| Crystal | Space group | Theory | Conventional cell volume [Å³] | Number of atoms in the cell | Volume per atom [Å³] |
|---|---|---|---|---|---|
| SrAs3 | C2/m | r2SCANh | 414.0 | 16 | 25.88 |